{"formula": "Ba2Pd6PtSi", "sg": "C2/m", "xc": "DFT (r2SCAN)", "energy above hull [meV/atom]": 73, "cohesive energy [eV/atom]": 4.50, "states at Fermi level [per eV per atom]": 0.26, "unenhanced Sommerfeld coefficient [mJ/(mol K²)]": 6.1, "density [g/cm³]": 8.82, "formation energy with spin-orbit coupling [eV/atom]": -0.589}
{"formula": "tetragonal Ti4MoN4 (titanium molybdenum nitride)", "sg": "#87", "xc": "DFT (r2SCAN)", "energy above hull [meV/atom]": 98, "cohesive energy [eV/atom]": 6.46, "states at Fermi level [per eV per atom]": 0.29, "unenhanced Sommerfeld coefficient [mJ/(mol K²)]": 6.03, "density [g/cm³]": 6.10}
{"formula": "orthorhombic Ba-Ca-Zn compound BaCa5Zn6", "sg": "#65", "xc": "DFT (r2SCAN)", "energy above hull [meV/atom]": 57, "cohesive energy [eV/atom]": 1.96, "states at Fermi level [per eV per atom]": 0.69, "unenhanced Sommerfeld coefficient [mJ/(mol K²)]": 19.7, "density [g/cm³]": 3.89}
{"formula": "tetragonal Hf-Zr-Zn compound Hf2Zr3Zn", "sg": "#123", "xc": "DFT (r2SCAN)", "energy above hull [meV/atom]": 57, "cohesive energy [eV/atom]": 5.28, "states at Fermi level [per eV per atom]": 1.23, "unenhanced Sommerfeld coefficient [mJ/(mol K²)]": 17.46, "density [g/cm³]": 8.95, "formation energy with spin-orbit coupling [eV/atom]": -0.070}
{"formula": "tetragonal Sr-Cu-Zn-Ga compound Sr2CuZn4Ga3", "sg": "#115", "xc": "DFT (r2SCAN)", "energy above hull [meV/atom]": 54, "cohesive energy [eV/atom]": 2.52, "states at Fermi level [per eV per atom]": 0.40, "unenhanced Sommerfeld coefficient [mJ/(mol K²)]": 9.4, "density [g/cm³]": 5.95}
{"formula": "monoclinic La6Bi3Sb2Se", "sg": "#12", "xc": "r2SCAN+rVV10", "energy above hull [meV/atom]": 7, "cohesive energy [eV/atom]": 4.98, "states at Fermi level [per eV per atom]": 0.23, "unenhanced Sommerfeld coefficient [mJ/(mol K²)]": 6.6, "density [g/cm³]": 7.16, "formation energy with spin-orbit coupling [eV/atom]": -1.532}
{"formula": "monoclinic Sr2PdRhO6 (strontium palladium rhodium oxide)", "sg": "#12", "xc": "DFT (r2SCAN)", "energy above hull [meV/atom]": 78, "cohesive energy [eV/atom]": 4.68, "states at Fermi level [per eV per atom]": 0.19, "unenhanced Sommerfeld coefficient [mJ/(mol K²)]": 4.4, "density [g/cm³]": 5.94}
{"formula": "tetragonal La-Y-Au compound LaYAu2", "sg": "#123", "xc": "DFT (r2SCAN)", "energy above hull [meV/atom]": 75, "cohesive energy [eV/atom]": 4.58, "states at Fermi level [per eV per atom]": 0.59, "unenhanced Sommerfeld coefficient [mJ/(mol K²)]": 5.52, "density [g/cm³]": 10.35, "formation energy with spin-orbit coupling [eV/atom]": -0.875}
{"formula": "orthorhombic V3C (vanadium carbide)", "sg": "#59", "xc": "DFT (r2SCAN)", "energy above hull [meV/atom]": 60, "cohesive energy [eV/atom]": 5.78, "states at Fermi level [per eV per atom]": 0.56, "unenhanced Sommerfeld coefficient [mJ/(mol K²)]": 5.32, "density [g/cm³]": 5.94}
{"formula": "rhombohedral Y-Ru-Pd-Ga compound YRuPd2Ga4", "sg": "#166", "xc": "DFT (r2SCAN)", "energy above hull [meV/atom]": 82, "cohesive energy [eV/atom]": 4.36, "states at Fermi level [per eV per atom]": 0.43, "unenhanced Sommerfeld coefficient [mJ/(mol K²)]": 8.08, "density [g/cm³]": 8.45}
{"formula": "tetragonal Ba4Sc3O10 (barium scandium oxide)", "sg": "#139", "xc": "DFT (r2SCAN)", "energy above hull [meV/atom]": 91, "cohesive energy [eV/atom]": 5.89, "states at Fermi level [per eV per atom]": 0.64, "unenhanced Sommerfeld coefficient [mJ/(mol K²)]": 25.7, "density [g/cm³]": 5.35}
{"formula": "monoclinic SbTeSe4", "sg": "#10", "xc": "r2SCAN+rVV10", "energy above hull [meV/atom]": 39, "cohesive energy [eV/atom]": 2.77, "states at Fermi level [per eV per atom]": 0.38, "unenhanced Sommerfeld coefficient [mJ/(mol K²)]": 5.40, "density [g/cm³]": 5.79, "formation energy with spin-orbit coupling [eV/atom]": -0.079}